First-principles data

Q: What does r²SCAN give for Co4InSb12 (#204)?
A: The unit cell volume is 761.9 Å³, the number of formula units Z is 2 and the volume per atom is 22.41 Å³.

Q: What does PBEsol give for PtTaRu2 (#225)?
A: The unit cell volume is 238.1 Å³, the number of formula units Z is 4 and the volume per atom is 14.88 Å³.

Q: What does PBEsol give for BaAgAlGe2 (I-4m2) (remark: doubtful: it relaxed to a cell whose proportions differ from the given one's by over 8%)?
A: The unit cell volume is 220.8 Å³ and the number of atoms in the cell is 10.

Q: What does r2SCAN+U give for NaV3O7 (#5)?
A: The unit cell volume (22 atoms) is 278.1 Å³.

Task: estimate the r²SCAN result for Ti2NiB2 (#71).
Answer: unit cell volume 103.8 Å³ and number of atoms in the cell 10

Q: What does r2SCAN+D3(BJ) give for lead(IV) sulfide (#137) (remark: doubtful: it relaxed to a cell whose proportions differ from the given one's by over 8%)?
A: The unit cell volume is 159.8 Å³ and the number of formula units Z is 2.

Q: What does PET-MAD-S 1.6 (machine-learned potential) give for CdLi5 (#189)?
A: The unit cell volume is 111.1 Å³ and the number of atoms in the cell is 6.

Task: estimate the r2SCAN+rVV10 result for cubic zirconium oxysulfide.
Answer: unit cell volume 185.8 Å³ and number of atoms in the cell 12

Q: What does LDA give for MgCdS2 (#122)?
A: The unit cell volume is 366.0 Å³ and the number of formula units Z is 4.

Q: What does LDA give for Al4P3As (#166)?
A: The unit cell volume (hexagonal axes) is 388.3 Å³, the number of formula units Z is 3 and the volume per atom is 16.18 Å³.

Q: What does r²SCAN give for LaCu2P2 (#129)?
A: The unit cell volume is 167.7 Å³ and the number of formula units Z is 2.

Task: estimate the r²SCAN result for CuZn2WO6 (#1).
Answer: unit cell volume 110.0 Å³, number of atoms in the cell 10 and volume per atom 11.00 Å³